First-principles data

r2SCAN+U+rVV10 run on (H3O)Cr(H5O2)F5·2H2O (space group #7) finished: main component Vzz of the EFG tensor at Cr = 2.68 ×10²¹ V/m², asymmetry parameter η of the Cr EFG tensor = 0.16, magnitude of CQ(Cr) = 9.73 MHz, highest Cr NQR frequency = 4.89 MHz
r2SCAN run on Pu2CeLiS4 (space group #10) finished: magnetic moment per atom = 0.0 μB per atom
r2SCAN run on Mn3CoAl4 (space group P4/mmm), (104) surface, ending in Mn3CoAl4 over Mn3CoAl4 finished: outward displacement of the outermost Al atoms relative to the slab centre = 0.10 Å, outward displacement of the outermost Mn atoms relative to the slab centre = 0.00 Å, outward displacement of the outermost Co atoms relative to the slab centre = 0.02 Å
r2SCAN run on Ga6CuPd (space group #12) finished: ε′(633 nm) = -13, imaginary part of the relative permittivity at 633 nm = 31
r2SCAN run on SnFeMo (space group #216) finished: energy above the hull (EAH) = 228 meV/atom, cohesive energy = 4.29 eV atom⁻¹, crystal density = 9.00 g/cm^3, E_form (SOC) = 0.228 eV atom⁻¹
r2SCAN with HSE06 band edges run on LiNbAs2O7 (space group P1), interstitial H finished: E(1+/1−) - E_VBM = 2.81 eV, E_CBM - E(1+/1−) = 1.48 eV
r2SCAN run on RhTe (space group #14) finished: unscreened plasma energy of the conduction electrons = 2.74 eV, lowest principal unscreened plasma frequency = 2.38 eV, ħω of the lowest plasmon = 19.66 eV, αs (opaque sample) = 46 %, luminous transmittance of a 10 nm thick film = 23 %, bandwidth of hyperbolic dispersion = 0.00 eV
r2SCAN run on InAl3B4O12 (space group #155) (remark: without LO-TO splitting) finished: ω_max(Γ) = 1354 cm-1
r2SCAN+U+rVV10 run on Au2CuF8 (space group #2) finished: average volume per atom = 13 Å3/atom
r2SCAN run on A15 PtMo3 (space group #223), at 600 kelvin (remark: metallic, and in good metals electrons carry most of the heat; by PBEsol + spin-orbit coupling, their part is 11 W/(m K) at 300 K; the lattice part leaves out scattering by electrons, so may be too high) finished: phonon thermal conductivity = 5.4 W/(m·K), monoisotopic lattice thermal conductivity = 5.6 W/(m·K), lattice thermal conductivity at a grain size of 100 nm = 4.4 W/(m·K), lattice thermal diffusivity (D_lat) = 2.1 mm²/s, heat capacity at constant volume (Cv) = 2.64 MJ/(m³ K), mode-heat-capacity-weighted average anharmonic linewidth as a percentage of frequency = 1.7
r2SCAN run on B2 CuPd (210) finished: surface energy γ = 1.8 J m-2
r2SCAN shifted to the HSE06 gap run on MoLa2SiO8 (space group #14) finished: refractive index in the long-wavelength limit = 2.01, optical dielectric constant = 4.04, refractive index at 589 nm = 2.05, long-wavelength refractive-index anisotropy = 0.038, birefringence at 589 nm = 0.043, Abbe value = 32